DFT results

C5H6IN3O2 (P2_12_12_1) | r²SCAN+rVV10 | volume of the conventional unit cell 809.9 Å³ | number of atoms in the cell 68